Computed values

DFT-r2SCAN predicts that CaSc₂Se₃ (space group Immm) has a unit cell volume (Z = 2) of 263.0 Å³.
DFT-r2SCAN predicts that KInO2 (space group R-3m) has a unit cell volume (hexagonal axes) of 173.8 Å³ and a number of formula units Z of 3.
DFT-r2SCAN gives Mn₈Si (space group P2₁/m) a unit cell volume (Z = 8) of 963.4 Å³.
HISS gives CaRu₂SiGe (space group I4mm) a unit cell volume of 171.7 Å³ and a number of atoms in the cell of 10.
DFT-HSE06 predicts that YbNbO₄ (space group I4₁/amd) has a unit cell volume (Z = 4) of 333.3 Å³.
DFT-r2SCAN predicts that BaMnRhP2 (space group P4/nmm) has a unit cell volume (10 atoms) of 205.4 Å³.
DFT-r2SCAN predicts that ScAlO₃ perovskite has a unit cell volume of 185.4 Å³, a number of atoms in the cell of 20 and a volume per atom of 9.270 Å³.
DFT-PBEsol gives AcZn₂PAs₂N₂ (space group Fmm2) a unit cell volume of 540.2 Å³ and a number of formula units Z of 4.
RPBE predicts that SrI₂ (space group Fm3̄m) has a unit cell volume (Z = 4) of 561.7 Å³ and a volume per atom of 46.81 Å³.
DFT-r2SCAN predicts that Mg₂GeO₄ (space group Imma) has a unit cell volume of 572.1 Å³ and a number of formula units Z of 8.
MACE-MPA-0 (machine-learned potential) gives PdNi₃Ge₂Si₂ (space group Pm) a unit cell volume (8 atoms) of 108.4 Å³ and a volume per atom of 13.54 Å³.
DFT (LDA) gives AgZn₂AlSe₂S₂ (space group Fmm2) a unit cell volume of 681.0 Å³ and a number of atoms in the cell of 32.
DFT-PBEsol gives TaPtCuAl (space group F4̄3m) a unit cell volume of 236.9 Å³ and a number of atoms in the cell of 16.
DFT-PBEsol gives Pr2Zr2O5S2 (space group I4/mmm) a unit cell volume (Z = 2) of 374.7 Å³.
optB86b-vdW predicts that ZnIn2Se4 (space group Amm2) has a unit cell volume (Z = 2) of 383.0 Å³.
GFN1-xTB (tight binding) predicts that zinc-blende Si₀.₅Ge₀.₅ (space group F4̄3m) has a unit cell volume of 185.1 Å³ and a number of atoms in the cell of 8.
DFT-r2SCAN gives ordered Zn₀.₅Cd₀.₅Ga₂O₄ (space group F4̄3m) a unit cell volume (56 atoms) of 615.0 Å³.
DFT (LDA) gives ilmenite-type MgGeO3 (space group R-3) a unit cell volume (hexagonal axes) of 284.1 Å³, a number of formula units Z of 6 and a volume per atom of 9.470 Å³.
DFT-PBE predicts that FePt₂Ni (space group P4/mmm) has a unit cell volume of 54.96 Å³ and a number of atoms in the cell of 4.
HISS predicts that MnCo5Ni4 (space group Pmmm) (remark: doubtful) has a unit cell volume of 126.4 Å³ and a number of formula units Z of 1.
DFT-r2SCAN gives L10 PtMn a unit cell volume of 29.54 Å³ and a number of formula units Z of 1.
DFT-HSE06 predicts that Ca4CdO5 (space group R-3m) has a unit cell volume (hexagonal axes) of 408.3 Å³ and a number of formula units Z of 3.
DFT-PBEsol gives ordered In₀.₂Al₀.₈Sb (space group I4̄) a unit cell volume (20 atoms) of 602.8 Å³ and a volume per atom of 30.14 Å³.
r2SCAN+D4 gives C₆H₈S₃ (space group C2) a unit cell volume of 408.3 Å³, a number of atoms in the cell of 34 and a volume per atom of 12.01 Å³.